{"compound": "Ge1 Te6 Ti3", "space_group": "No. 162", "method": "a learned potential, on a structure that the potential relaxed and DFT didn't", "volume of the MLFF-optimized structure without DFT optimization [Å^3/atom]": 26.71, "energy of formation ΔE_f from a machine-learned interatomic potential at the geometry optimized with that potential rather than DFT [eV atom⁻¹]": -0.614, "ΔE_MLIP vs. competing phases (MLIP-relaxed, not DFT-relaxed) [meV per atom]": 100}
{"compound": "Cl2 Hg1 In2 S3", "space_group": "No. 5", "method": "a learned potential, on a structure that the potential relaxed and DFT didn't", "volume of the MLFF-optimized structure without DFT optimization [Å^3/atom]": 26.68, "energy of formation ΔE_f from a machine-learned interatomic potential at the geometry optimized with that potential rather than DFT [eV atom⁻¹]": -0.758, "ΔE_MLIP vs. competing phases (MLIP-relaxed, not DFT-relaxed) [meV per atom]": 95}